HSE06 + SOC run on GaAs0.875P0.125/In0.25Ga0.75P on GaAs(001) finished: CBM of In0.25Ga0.75P relative to GaAs0.875P0.125 = 0.184 eV, VBM of GaAs0.875P0.125 relative to In0.25Ga0.75P = 0.334 eV, calculated band gap of GaAs0.875P0.125 = 1.401 eV, calculated band gap of In0.25Ga0.75P = 1.919 eV
HSE06 + SOC run on GaP–GaAs1−xPx (x = 0.625) heterointerface, (001) orientation, at the in-plane lattice constant of GaP finished: CBM of GaAs0.375P0.625 relative to GaP = -0.011 eV, VBM of GaP relative to GaAs0.375P0.625 = -0.317 eV, calculated band gap of GaP = 2.218 eV, calculated band gap of GaAs0.375P0.625 = 1.890 eV
a dielectric-dependent hybrid + SOC run on β-Al0.75In0.5Ga0.75O3/β-Al0.75Ga1.25O3 on β-Ga2O3(010) finished: CBM of β-Al0.75Ga1.25O3 relative to β-Al0.75In0.5Ga0.75O3 = 0.791 eV, calculated band gap of β-Al0.75In0.5Ga0.75O3 = 4.960 eV, calculated band gap of β-Al0.75Ga1.25O3 = 5.781 eV
HSE06 + SOC run on MgS0.75Se0.125Te0.125–AlxGa1−xAs (x = 0.3125) heterointerface, (110) orientation, at the in-plane lattice constant of Ge (remark: this method failed a lab check: barrier for electrons) finished: CBM of Al0.3125Ga0.6875As relative to MgS0.75Se0.125Te0.125 = -0.141 eV
a dielectric-dependent hybrid + SOC run on β-AlxIn1−xGaO3 (x = 0.75)–β-(AlxGa1−x)2O3 (x = 0.25) heterointerface, (−201) orientation, at the in-plane lattice constant of β-Ga2O3 finished: CBM of β-Al0.5Ga1.5O3 relative to β-Al0.75In0.25GaO3 = -0.193 eV, calculated band gap of β-Al0.75In0.25GaO3 = 5.527 eV, calculated band gap of β-Al0.5Ga1.5O3 = 5.409 eV
HSE06 + SOC run on In0.8125Al0.1875As0.1875P0.8125/InP on InP(001) finished: CBM of InP relative to In0.8125Al0.1875As0.1875P0.8125 = -0.164 eV, VBM of In0.8125Al0.1875As0.1875P0.8125 relative to InP = 0.0292 eV, calculated band gap of In0.8125Al0.1875As0.1875P0.8125 = 1.52 eV, calculated band gap of InP = 1.38 eV
HSE06 + SOC run on Ge–ZnxCd1−xSe (x = 0.9375) heterointerface, (110) orientation, at the in-plane lattice constant of Al0.1875Ga0.8125As (remark: this method failed a lab check: barrier for electrons) finished: CBM of Zn0.9375Cd0.0625Se relative to Ge = 0.019 eV
HSE06 + SOC run on Al0.5Ga0.5As0.125Sb0.875–InxGa1−xAs (x = 0.875) heterointerface, (001) orientation, at the in-plane lattice constant of In0.8125Ga0.1875As finished: CBM of In0.875Ga0.125As relative to Al0.5Ga0.5As0.125Sb0.875 = -1.264 eV, VBM of Al0.5Ga0.5As0.125Sb0.875 relative to In0.875Ga0.125As = 0.405 eV, calculated band gap of Al0.5Ga0.5As0.125Sb0.875 = 1.210 eV, calculated band gap of In0.875Ga0.125As = 0.350 eV
a dielectric-dependent hybrid + SOC run on CaSnO3–KxNa1−xSbO3 (x = 0.5) heterointerface, (001) orientation, at the in-plane lattice constant of GdScO3 (remark: this method failed a lab check: barrier for electrons) finished: CBM of K0.5Na0.5SbO3 relative to CaSnO3 = -2.59 eV
HSE06 + SOC run on In0.1875Ga0.8125As0.5P0.5–AlxGa1−xAs (x = 0.9375) heterointerface, (001) orientation, at the in-plane lattice constant of GaAs finished: CBM of Al0.9375Ga0.0625As relative to In0.1875Ga0.8125As0.5P0.5 = 0.036 eV, VBM of In0.1875Ga0.8125As0.5P0.5 relative to Al0.9375Ga0.0625As = 0.338 eV, calculated band gap of In0.1875Ga0.8125As0.5P0.5 = 1.594 eV, calculated band gap of Al0.9375Ga0.0625As = 1.968 eV
HSE06 + SOC run on In0.625Al0.375Sb/In0.6875Ga0.3125Sb on In0.625Al0.375Sb(001) finished: CBM of In0.6875Ga0.3125Sb relative to In0.625Al0.375Sb = -0.487 eV, VBM of In0.625Al0.375Sb relative to In0.6875Ga0.3125Sb = -0.170 eV, calculated band gap of In0.625Al0.375Sb = 0.759 eV, calculated band gap of In0.6875Ga0.3125Sb = 0.101 eV
HSE06 + SOC run on Si0.84375Ge0.0625Sn0.09375–Si heterointerface, (001) orientation, at the in-plane lattice constant of Si finished: CBM of Si relative to Si0.84375Ge0.0625Sn0.09375 = 0.022 eV, VBM of Si0.84375Ge0.0625Sn0.09375 relative to Si = 0.455 eV, calculated band gap of Si0.84375Ge0.0625Sn0.09375 = 0.645 eV, calculated band gap of Si = 1.123 eV
HSE06 + SOC run on InxGa1−xAs (x = 0.125)–AlAs1−xPx (x = 0.0625) heterointerface, (001) orientation, at the in-plane lattice constant of GaAs finished: CBM of AlAs0.9375P0.0625 relative to In0.125Ga0.875As = 0.234 eV, VBM of In0.125Ga0.875As relative to AlAs0.9375P0.0625 = 0.663 eV, calculated band gap of In0.125Ga0.875As = 1.089 eV, calculated band gap of AlAs0.9375P0.0625 = 1.987 eV
HSE06 + SOC run on GaAs1−xSbx (x = 0.5625)–AlAs heterointerface, (110) orientation, at the in-plane lattice constant of In0.125Al0.875As finished: CBM of AlAs relative to GaAs0.4375Sb0.5625 = 0.0408 eV, VBM of GaAs0.4375Sb0.5625 relative to AlAs = 1.25 eV, calculated band gap of GaAs0.4375Sb0.5625 = 0.667 eV, calculated band gap of AlAs = 1.96 eV
HSE06 + SOC run on ZnSe0.875Te0.125/Cd0.125Mg0.875S0.9375Se0.0625 on ZnSe(001) finished: CBM of Cd0.125Mg0.875S0.9375Se0.0625 relative to ZnSe0.875Te0.125 = 0.247 eV, VBM of ZnSe0.875Te0.125 relative to Cd0.125Mg0.875S0.9375Se0.0625 = 1.64 eV, calculated band gap of ZnSe0.875Te0.125 = 2.07 eV, calculated band gap of Cd0.125Mg0.875S0.9375Se0.0625 = 3.95 eV
HSE06 + SOC run on In0.5625Al0.0625Ga0.375As–InxAl1−xAs (x = 0.5625) heterointerface, (001) orientation, at the in-plane lattice constant of InP finished: CBM of In0.5625Al0.4375As relative to In0.5625Al0.0625Ga0.375As = 0.408 eV, VBM of In0.5625Al0.0625Ga0.375As relative to In0.5625Al0.4375As = 0.193 eV, calculated band gap of In0.5625Al0.0625Ga0.375As = 0.691 eV, calculated band gap of In0.5625Al0.4375As = 1.29 eV